Calculated properties

Cs₅AgSb₂ (R3̄m), 121Sb Mössbauer spectrum
functional: r²SCAN+rVV10
Sb isomer shift relative to InSb: 0.87 mm/s
Sb quadrupole coupling constant: -3.49 mm/s
electric field gradient V_zz at Sb: 7.95 ×10²¹ V/m²
Sb-site field-gradient asymmetry parameter: 0.00

Sb(TeO₃)Cl (Pnma), 121Sb Mössbauer spectrum
functional: r²SCAN+rVV10
Sb isomer shift relative to InSb: -4.83 mm/s
Sb quadrupole coupling constant: 15.19 mm/s
electric field gradient V_zz at Sb: -34.6 ×10²¹ V/m²
Sb-site field-gradient asymmetry parameter: 0.04

BaV₂SbO₈ (P3̄), 121Sb Mössbauer spectrum
functional: r²SCAN
Sb isomer shift relative to InSb: 2.71 mm/s
Sb quadrupole coupling constant: 1.49 mm/s
electric field gradient V_zz at Sb: -3.40 ×10²¹ V/m²
Sb-site field-gradient asymmetry parameter: 0.00

Fr4HgSb2 (R-3m), 121Sb Mössbauer spectrum
functional: r²SCAN+rVV10
Sb isomer shift relative to InSb: 0.22 mm/s
Sb quadrupole coupling constant: -9.91 mm/s
electric field gradient V_zz at Sb: 22.6 ×10²¹ V/m²
Sb-site field-gradient asymmetry parameter: 0.00

BiSbS₃ (Pnma), 121Sb Mössbauer spectrum
functional: r²SCAN+rVV10
Sb isomer shift relative to InSb: -6.39 mm/s
Sb quadrupole coupling constant: 9.19 mm/s
electric field gradient V_zz at Sb: -21.0 ×10²¹ V/m²
Sb-site field-gradient asymmetry parameter: 0.03

Ba₂Au₆GeSb (C2/m), 121Sb Mössbauer spectrum
functional: r²SCAN
Sb isomer shift relative to InSb: -0.41 mm/s
Sb quadrupole coupling constant: -9.73 mm/s
electric field gradient V_zz at Sb: 22.2 ×10²¹ V/m²
Sb-site field-gradient asymmetry parameter: 0.62

Ti₆PtSb (Pm3̄), 121Sb Mössbauer spectrum
functional: r²SCAN
Sb isomer shift relative to InSb: 2.68 mm/s
Sb quadrupole coupling constant: -0.09 mm/s
electric field gradient V_zz at Sb: 0.196 ×10²¹ V/m²
Sb-site field-gradient asymmetry parameter: 0.65

Ag3SbTe3 (R-3), 121Sb Mössbauer spectrum
functional: r²SCAN+rVV10
Sb isomer shift relative to InSb: -6.45 mm/s
Sb quadrupole coupling constant: -0.23 mm/s
electric field gradient V_zz at Sb: 0.52 ×10²¹ V/m²
Sb-site field-gradient asymmetry parameter: 0.00

Ir₂SnSb (Pmc2₁), 121Sb Mössbauer spectrum
functional: r²SCAN
Sb isomer shift relative to InSb: 2.01 mm/s
Sb quadrupole coupling constant: 3.95 mm/s
electric field gradient V_zz at Sb: -9.01 ×10²¹ V/m²
Sb-site field-gradient asymmetry parameter: 0.79

double perovskite Ca₂InSbO₆, 121Sb Mössbauer spectrum
functional: r²SCAN
Sb isomer shift relative to InSb: 8.25 mm/s
Sb quadrupole coupling constant: 0.62 mm/s
electric field gradient V_zz at Sb: -1.41 ×10²¹ V/m²
Sb-site field-gradient asymmetry parameter: 0.88

Ba₄MgSbO₈ (Cmmm), 121Sb Mössbauer spectrum
functional: r²SCAN
Sb isomer shift relative to InSb: 7.99 mm/s

YSbI6 (C2), 121Sb Mössbauer spectrum
functional: r²SCAN+rVV10
Sb isomer shift relative to InSb: -8.44 mm/s
Sb quadrupole coupling constant: 0.53 mm/s
electric field gradient V_zz at Sb: -1.21 ×10²¹ V/m²
Sb-site field-gradient asymmetry parameter: 0.32

Cs₃SbSe₄ (Pnma), 121Sb Mössbauer spectrum
functional: r²SCAN+rVV10
Sb isomer shift relative to InSb: 1.85 mm/s
Sb quadrupole coupling constant: 1.12 mm/s
electric field gradient V_zz at Sb: 2.57 ×10²¹ V/m²
Sb-site field-gradient asymmetry parameter: 0.98

MgPt₆Sb (P4/mmm), 121Sb Mössbauer spectrum
functional: r²SCAN
Sb isomer shift relative to InSb: 0.81 mm/s
Sb quadrupole coupling constant: 0.16 mm/s
electric field gradient V_zz at Sb: -0.36 ×10²¹ V/m²
Sb-site field-gradient asymmetry parameter: 0.00

tetragonal dimanganese antimonide (P4/nmm), 121Sb Mössbauer spectrum
functional: r²SCAN
Sb isomer shift relative to InSb: 1.48 mm/s
Sb quadrupole coupling constant: 0.61 mm/s
electric field gradient V_zz at Sb: -1.38 ×10²¹ V/m²
Sb-site field-gradient asymmetry parameter: 0.00

Y₂ScSb₂ (P4/mbm), 121Sb Mössbauer spectrum
functional: r²SCAN+rVV10
Sb isomer shift relative to InSb: 1.57 mm/s
Sb quadrupole coupling constant: -1.55 mm/s
electric field gradient V_zz at Sb: 3.54 ×10²¹ V/m²
Sb-site field-gradient asymmetry parameter: 0.88